{"formula": "LaLuTa2O8", "sg": "P2, monoclinic", "xc": "MACE-MPA-0 (machine-learned potential)", "cell volume [Å³]": 159.2, "number of atoms in the cell": 12, "volume per atom [Å³]": 13.27}
{"formula": "LaCu2Sn2", "sg": "P4/nmm, tetragonal", "xc": "r2SCAN", "volume of the conventional unit cell [Å³]": 214.7, "number of atoms in the cell": 10}
{"formula": "Na2AlCrO4", "sg": "P2/m, monoclinic", "xc": "r2SCAN+U", "unit cell volume [Å³]": 78.32, "number of atoms in the cell": 8}
{"formula": "RuSi2", "sg": "Fm-3m", "xc": "MACE-MPA-0 (machine-learned potential)", "unit cell volume (12 atoms) [Å³]": 183.3}
{"formula": "BaMgZnP2", "sg": "P3m1, trigonal", "xc": "HSE06", "unit cell volume (5 atoms) [Å³]": 118.0, "volume per atom [Å³]": 23.61}
{"formula": "Fe2MnNi4", "sg": "Imm2, orthorhombic", "xc": "PBEsol", "remark": "doubtful", "unit cell volume [Å³]": 147.9, "number of atoms in the cell": 14, "volume per atom [Å³]": 10.57}
{"formula": "SnH4", "sg": "I-43m, cubic", "xc": "r2SCAN+D3(BJ)", "conventional cell volume (Z = 2) [Å³]": 160.6, "volume per atom [Å³]": 16.06}
{"formula": "PdNiAuIn", "sg": "Pmmm, orthorhombic", "xc": "PET-OMat-S (machine-learned potential)", "volume of the conventional unit cell (4 atoms) [Å³]": 64.09, "volume per atom [Å³]": 16.02}
{"formula": "ErTiGe", "sg": "P4/nmm, tetragonal", "xc": "r2SCAN", "unit cell volume (6 atoms) [Å³]": 122.9}
{"formula": "Ge3C", "sg": "P3m1, trigonal", "xc": "r2SCAN+rVV10", "unit-cell volume (Z = 1) [Å³]": 68.50}
{"formula": "Ti3TaZn2C2", "sg": "P3m1, trigonal", "xc": "r2SCAN", "cell volume V [Å³]": 110.7, "number of atoms in the cell": 8}
{"formula": "GaAl2As2Sb", "sg": "Cm, monoclinic", "xc": "PBE", "volume of the unit cell (Z = 2) [Å³]": 308.5, "volume per atom [Å³]": 25.71}
{"formula": "β′-NbRu", "xc": "WC", "cell volume V [Å³]": 31.09, "number of atoms in the cell": 2}
{"formula": "LiBaPuTe3", "sg": "Cmcm", "xc": "r2SCAN+rVV10", "unit cell volume (Z = 4) [Å³]": 793.4, "volume per atom [Å³]": 33.06}
{"formula": "InAlTe2", "sg": "I4/mcm", "xc": "WC", "volume of the conventional unit cell [Å³]": 472.9, "number of formula units Z": 4}
{"formula": "SrSnP2O8", "sg": "C2/m, monoclinic", "xc": "SevenNet-l3i5 (machine-learned potential)", "unit cell volume (Z = 2) [Å³]": 334.7, "volume per atom [Å³]": 13.95}
{"formula": "KNa2P", "sg": "Fm-3m", "xc": "LAK", "unit cell volume (Z = 4) [Å³]": 358.9}
{"formula": "HfZrS2Se2", "sg": "P1", "xc": "PET-OMAD-S+D3(BJ) (machine-learned potential)", "unit cell volume (6 atoms) [Å³]": 128.6}
{"formula": "W3Ta2TiAl2", "sg": "Pm, monoclinic", "xc": "HSE12s", "unit cell volume (8 atoms) [Å³]": 127.8}
{"formula": "YScAlN3", "sg": "P3m1", "xc": "r2SCAN", "unit-cell volume [Å³]": 68.54, "number of formula units Z": 1}
{"formula": "Ti5Sb3Se", "sg": "P63/mcm", "xc": "PBEsol", "unit cell volume (18 atoms) [Å³]": 321.3}
{"formula": "Sn2GeSi", "sg": "Ama2, orthorhombic", "xc": "r2SCAN", "volume of the unit cell (16 atoms) [Å³]": 448.4}
{"formula": "Fe2Ti2O7", "sg": "C2/m, monoclinic", "xc": "r2SCAN+U", "unit cell volume [Å³]": 270.4, "number of atoms in the cell": 22}
{"formula": "CdZn2Se3", "sg": "Cc", "xc": "r2SCAN", "unit cell volume (24 atoms) [Å³]": 590.3}
{"formula": "YCl3", "sg": "P6_3/m, hexagonal", "xc": "PBEsol", "volume of the conventional unit cell [Å³]": 184.0, "number of atoms in the cell": 8, "volume per atom [Å³]": 23.00}
{"formula": "AlGa2P2Sb", "sg": "Cm, monoclinic", "xc": "PET-OMAD-S (machine-learned potential)", "volume of the unit cell (12 atoms) [Å³]": 271.7}
{"formula": "YCu4Ge2", "sg": "Cmmm, orthorhombic", "xc": "r2SCAN", "volume of the unit cell (14 atoms) [Å³]": 213.8}
{"formula": "rutile (TiO2)", "xc": "HSE06+D3", "cell volume V [Å³]": 60.60, "number of atoms in the cell": 6}
{"formula": "MgZnGeS4", "sg": "I-4", "xc": "PET-OMat-S+D3(BJ) (machine-learned potential)", "unit cell volume (14 atoms) [Å³]": 295.5, "volume per atom [Å³]": 21.10}
{"formula": "SnGe", "sg": "P-3m1", "xc": "PET-MAD-S 1.6 (machine-learned potential)", "volume of the conventional unit cell [Å³]": 117.9, "number of formula units Z": 2}
{"formula": "HgZnTe2", "sg": "R3m, rhombohedral", "xc": "AM05", "cell volume (hexagonal axes) [Å³]": 384.3, "number of atoms in the cell": 12, "volume per atom [Å³]": 32.03}
{"formula": "SnSi5", "sg": "P3m1, trigonal", "xc": "PBEsol", "cell volume V [Å³]": 133.1, "number of formula units Z": 1, "volume per atom [Å³]": 22.18}